InGaAsSb (P4/mmm) was studied in r²SCAN+rVV10, where its conventional cell volume (4 atoms) equals 93.50 Å³ and its volume per atom equals 23.37 Å³.

CuLiSiS3 (Cc) was studied in r²SCAN+rVV10, where its conventional cell volume equals 435.6 Å³ and its number of formula units Z equals 4.